C5H4N2O3Se2 in P-1 (at 3 GPa) was studied in r²SCAN+rVV10, where its volume per atom equals 10.2 Å3/atom. Within HSE06, C40 MoSi2 (ε = +3% along [0001], all other strain components zero) is found to have a computed lowest direct band-gap energy E_dir of 1.172 eV, a ΔE vs. the undeformed cell of 15.64 meV/atom and a stress along the uniaxial loading direction (positive for tension) of 12.32 GPa. Ba2CuIrO6 in I4/m was studied in r2SCAN, where its mean force-constant self-term for Ba equals 107 N/m, its mean force-constant self-term for Cu equals 140 N/m, its mean force-constant self-term for Ir equals 638 N/m and its mean force-constant self-term for O equals 158 N/m. Within r2SCAN, CuRh3B2 in #72 is found to have an imaginary part of the interband dielectric function at 3 eV of 13 and an imaginary part of the interband dielectric function at 5 eV of 9.4.